When Sc3C2F (space group No. 71) is calculated with r2SCAN, the ρλ along the worst axis is 610 ×10⁻¹⁶ Ω m².
We ran r2SCAN on Ti4CrRu3 (space group No. 123) and found that its ρλ along the worst axis is 32.5 ×10⁻¹⁶ Ω m².
When Ca2PdAl6 (space group P-3m1) is calculated with r2SCAN, the ρλ along the worst axis is 15.9 ×10⁻¹⁶ Ω m².
When MnCo2Ni5 (space group Fmm2) is calculated with r2SCAN, the ρλ along the worst axis is 11.5 ×10⁻¹⁶ Ω m² and the spin polarization of the current is 77 %.
We ran r2SCAN on Ir6Zn5Sn (space group Immm) and found that its ρλ along the worst axis is 12.1 ×10⁻¹⁶ Ω m².
We ran r2SCAN on Tb2Ni2Al (space group No. 71) and found that its ρλ along the worst axis is 23.9 ×10⁻¹⁶ Ω m².
When Sc4TiPt5 (space group No. 123) is calculated with r2SCAN, the ρλ along the worst axis is 17.0 ×10⁻¹⁶ Ω m².
When Zr4PdAg (space group No. 123) is calculated with r2SCAN, the ρλ along the worst axis is 30.6 ×10⁻¹⁶ Ω m².